Calculated properties

* rhombohedral Ni₃VSe₃S (#160): r2SCAN Ni 3d PDOS at E_F (states/eV/Ni atom) 0.60, V 3d PDOS at E_F (states/eV/V atom) 0.26, Se 4p PDOS at E_F (states/eV/Se atom) 0.16, S 3p PDOS at E_F (states/eV/S atom) 0.13
* hexagonal BaCuBi (#187): r²SCAN+rVV10 Ba 5d PDOS at E_F (states/eV/Ba atom) 0.15, Cu 3d PDOS at E_F (states/eV/Cu atom) 0.004, Bi 6s PDOS at E_F (states/eV/Bi atom) 0.001, Bi 6p PDOS at E_F (states/eV/Bi atom) 0.035
* tetragonal ZrCu₄Ge₂ (#136): r2SCAN Zr 4d PDOS at E_F (states/eV/Zr atom) 1.08, Cu 3d PDOS at E_F (states/eV/Cu atom) 0.11, Ge 4s PDOS at E_F (states/eV/Ge atom) 0.032, Ge 4p PDOS at E_F (states/eV/Ge atom) 0.25
* cubic InAlSn (#216): r2SCAN In 5s PDOS at E_F (states/eV/In atom) 0.048, In 5p PDOS at E_F (states/eV/In atom) 0.22, Al 3p PDOS at E_F (states/eV/Al atom) 0.090, Sn 5s PDOS at E_F (states/eV/Sn atom) 0.051, Sn 5p PDOS at E_F (states/eV/Sn atom) 0.15
* Ti4CuInC2 (P-6m2): r2SCAN Ti 3d PDOS at E_F (states/eV/Ti atom) 0.73, Cu 3d PDOS at E_F (states/eV/Cu atom) 0.13, In 5s PDOS at E_F (states/eV/In atom) 0.032, In 5p PDOS at E_F (states/eV/In atom) 0.15, C 2p PDOS at E_F (states/eV/C atom) 0.061
* Y2NiAlSi (Imm2): r2SCAN Y 4d PDOS at E_F (states/eV/Y atom) 0.78, Ni 3d PDOS at E_F (states/eV/Ni atom) 0.40, Al 3p PDOS at E_F (states/eV/Al atom) 0.24, Si 3p PDOS at E_F (states/eV/Si atom) 0.23
* tetragonal Ti₄WIr₅ (#123): r2SCAN Ti 3d PDOS at E_F (states/eV/Ti atom) 1.17, W 5d PDOS at E_F (states/eV/W atom) 0.70, Ir 5d PDOS at E_F (states/eV/Ir atom) 0.35
* monoclinic La₄AsPTe₂ (#10): r²SCAN+rVV10 La 5d PDOS at E_F (states/eV/La atom) 0.67, La 4f PDOS at E_F (states/eV/La atom) 0.096, As 4s PDOS at E_F (states/eV/As atom) 0.002, As 4p PDOS at E_F (states/eV/As atom) 0.066, P 3p PDOS at E_F (states/eV/P atom) 0.055, Te 5s PDOS at E_F (states/eV/Te atom) 0.002
* tetragonal Ca₂NiZn₃Ge₄ (#115): r2SCAN Ca 3d PDOS at E_F (states/eV/Ca atom) 0.27, Ni 3d PDOS at E_F (states/eV/Ni atom) 0.94, Zn 3d PDOS at E_F (states/eV/Zn atom) 0.016, Ge 4s PDOS at E_F (states/eV/Ge atom) 0.051, Ge 4p PDOS at E_F (states/eV/Ge atom) 0.42
* CaLa2Pd4As4 (Pmmm): r2SCAN Ca 3d PDOS at E_F (states/eV/Ca atom) 0.20, La 5d PDOS at E_F (states/eV/La atom) 0.42, La 4f PDOS at E_F (states/eV/La atom) 0.046, Pd 4d PDOS at E_F (states/eV/Pd atom) 0.095, As 4s PDOS at E_F (states/eV/As atom) 0.010, As 4p PDOS at E_F (states/eV/As atom) 0.14
* tetragonal Y₂Pt₄AlSn₃ (#115): r2SCAN Y 4d PDOS at E_F (states/eV/Y atom) 0.79, Pt 5d PDOS at E_F (states/eV/Pt atom) 0.34, Al 3p PDOS at E_F (states/eV/Al atom) 0.35, Sn 5s PDOS at E_F (states/eV/Sn atom) 0.032, Sn 5p PDOS at E_F (states/eV/Sn atom) 0.37
* tetragonal V₄Rh₅Pt₄ (#87): r2SCAN V 3d PDOS at E_F (states/eV/V atom) 1.18, Rh 4d PDOS at E_F (states/eV/Rh atom) 0.62, Pt 5d PDOS at E_F (states/eV/Pt atom) 0.41
* Ba2Sr3Al6 (P-6m2): r2SCAN Ba 5d PDOS at E_F (states/eV/Ba atom) 0.54, Sr 4d PDOS at E_F (states/eV/Sr atom) 0.52, Al 3p PDOS at E_F (states/eV/Al atom) 0.65
* tetragonal FeNi₂Rh (#139): r2SCAN Fe 3d PDOS at E_F (states/eV/Fe atom) 0.16, Ni 3d PDOS at E_F (states/eV/Ni atom) 0.33, Rh 4d PDOS at E_F (states/eV/Rh atom) 0.35
* Au2Be (I4/mmm): r2SCAN Au 5d PDOS at E_F (states/eV/Au atom) 0.090
* orthorhombic Sr₂MnRh₂ (#71): r2SCAN Sr 4d PDOS at E_F (states/eV/Sr atom) 0.29, Mn 3d PDOS at E_F (states/eV/Mn atom) 0.22, Rh 4d PDOS at E_F (states/eV/Rh atom) 0.39